Calculated properties

According to RPBE, millerite (NiS) in R3m has a magnetic moment per formula unit of 0.00 μB. At the DFT-r2SCAN level, the Fe-Rh compound FeRh8 in I4/mmm shows a magnetic moment per formula unit of 1.85 μB. According to DFT-r2SCAN, the Mn-Fe-Al compound MnFe3Al4 in I4/mmm has a magnetic moment per formula unit of 5.72 μB. According to r2SCAN+rVV10, Na3ZnF6 (sodium zinc fluoride) in P2_1/c (remark: the magnetic order is undecided) has a magnetic moment per formula unit of 1.0 μB. According to DFT-r2SCAN, Lu3SnSe2 (lutetium tin selenide) in Immm has a magnetic moment per formula unit of 0.00 μB. According to DFT-r2SCAN, the Ca-La-Sc compound CaLa6Sc in P4/mmm has a magnetic moment per formula unit of 0.00 μB. According to DFT-r2SCAN, Hf13Pd13Be4Sn12 in R3 has a magnetic moment per formula unit of 0.00 μB. At the DFT-PBE level, the U-Os-Ga compound UOs2Ga2 in Fddd shows a magnetic moment per formula unit of 0.00 μB. At the r2SCAN+U+rVV10 level, K2MoCl6 in I4/mmm shows a magnetic moment per formula unit of 0.00 μB. At the r2SCAN+rVV10 level, Ba2TcO4(CN) in Cm shows a magnetic moment per formula unit of 0.00 μB. According to DFT-r2SCAN, MgSc3GeN5 in Cm has a magnetic moment per formula unit of 0.00 μB. At the DFT-r2SCAN level, CrTi2ZrN4 (chromium titanium zirconium nitride) in R3m (remark: another spin order may be lower) shows a magnetic moment per formula unit of 2.14 μB. According to DFT-r2SCAN, RbKSmNbO5 in P4/nmm (remark: 4f moments left out) has a magnetic moment per formula unit of 0.00 μB. According to r2SCAN+rVV10, GeW2S6 in P-3m1 has a magnetic moment per formula unit of 0.00 μB. At the r2SCAN+U level, FeSO4 (iron(II) sulphate) in Pnma (remark: in its own antiferromagnetic order) shows a magnetic moment per formula unit of 0.00 μB. At the DFT-r2SCAN level, the Ti-Zn-Al compound Ti3Zn2Al2 in Cmmm (remark: the magnetic order is undecided) shows a magnetic moment per formula unit of 0.00 μB. According to DFT-HSE06, Ba2NdV3O11 (barium neodymium vanadium oxide) in P2_1/c (remark: 4f moments left out) has a magnetic moment per formula unit of 0.00 μB. According to r2SCAN+rVV10, Fe(C2H2N9)2·4H2O in P2_1/c (remark: the magnetic order is undecided) has a magnetic moment per formula unit of 0.00 μB. According to DFT-PBE, scheelite zirconium orthogermanate has a magnetic moment per formula unit of 0.00 μB. According to DFT-HSE06, MnAl2TiO6 (manganese aluminum titanium oxide) in R3 (remark: not the ground state) has a magnetic moment per formula unit of 5.0 μB. At the DFT-r2SCAN level, Ba2B7O8N3 in C2 shows a magnetic moment per formula unit of 0.00 μB. At the PBEsol+SOC level, MnIr2Zn in P4/mmm (remark: not the ground state; doubtful) shows a magnetic moment per formula unit of 0.72 μB. At the DFT-r2SCAN level, BaZn2O3 (barium zinc oxide) in Pna2_1 shows a magnetic moment per formula unit of 0.00 μB. According to DFT-PBEsol, CaRhZnH (calcium rhodium zinc hydride) in P-6m2 has a magnetic moment per formula unit of 0.00 μB. According to DFT-r2SCAN, Mn4Ga3Ge (manganese gallium germanide) in I4/mmm has a magnetic moment per formula unit of 0.00 μB. According to DFT-r2SCAN, MgAg2Sn2 in P-3m1 has a magnetic moment per formula unit of 0.00 μB. According to DFT-PBEsol, Na2S (sodium monosulfide) in P6_3mc has a magnetic moment per formula unit of 0.00 μB. According to DFT-PBEsol, Y3O2 (yttrium oxide) in P6_3/mmc has a magnetic moment per formula unit of 0.00 μB. According to DFT-HSE06, calcite-type aluminium orthoborate has a magnetic moment per formula unit of 0.00 μB. According to DFT-r2SCAN, CaCoN (calcium cobalt nitride) in P4_2/mmc has a magnetic moment per formula unit of 0.00 μB. At the DFT-r2SCAN level, Li3Sr3Ni4N4 (lithium strontium nickel nitride) in Immm shows a magnetic moment per formula unit of 0.00 μB. According to DFT-PBEsol, the Fe-Ir-Pt-Al compound Fe6IrPtAl8 in I4/mmm (remark: another spin order may be lower) has a magnetic moment per formula unit of 3.01 μB.